Rh2YSi4 (space group Pnma, #62) by r2SCAN => imaginary part of the dielectric constant due to interband transitions at 0.5 eV 34, imaginary part of the dielectric constant due to interband transitions at 0.75 eV 26, imaginary part of the dielectric constant due to interband transitions at 1 eV 19, imaginary part of the dielectric constant due to interband transitions at 1.25 eV 16, imaginary part of the dielectric constant due to interband transitions at 1.5 eV 16, imaginary part of the dielectric constant due to interband transitions at 2 eV 17
Al4ZnLa5 (space group P4/mmm, #123) by r2SCAN => imaginary part of the dielectric constant due to interband transitions at 3 eV 10, imaginary part of the dielectric constant due to interband transitions at 5 eV 4.5